First-principles data

We ran DFT-PBEsol on InZnSc2 (P4/mmm) and found that its cell volume is 78.97 Å³ and its number of formula units Z is 1.
We ran revTPSS on La4Se3S (Pm-3m) and found that its cell volume is 218.3 Å³ and its number of formula units Z is 1.
We ran DFT-HSE06 on podlesnoite (BaCa2C2O6F2) and found that its cell volume is 699.4 Å³ and its number of formula units Z is 4.
We ran DFT-r2SCAN on AlCa5 (Pnma) and found that its cell volume (Z = 4) is 919.9 Å³.